DFT results

compound	symmetry	method	Fröhlich coupling constant α for holes	average LO phonon energy [meV]
TiSrTeO$_6$	P-31c	r2SCAN	5.72	65